Simulation summary

Pb2Te5 (space group C2/m); PBEsol; unit cell volume (14 atoms) 478.0 Å³
BeCdSe2 (space group P-4m2); PBEsol; unit-cell volume (4 atoms) 88.15 Å³
Bi2O2Se (space group I4/mmm); PBE; volume of the unit cell 194.6 Å³; number of atoms in the cell 10
Rh3Co2 (space group R-3m); optPBE-vdW; conventional cell volume (hexagonal axes) 196.4 Å³; number of formula units Z 3